the study of a defect in DD-RSH-CAM (with r2SCAN's lattice and size correction) run on Y4Al4O11 (P1, no. 1), Cu incorporated on the Al sublattice finished: acceptor charge transition level (CTL) of the defect above EV in DD-RSH-CAM = 0.24 eV, deepest defect level from the nearest band edge (DD-RSH-CAM) = 1.26 eV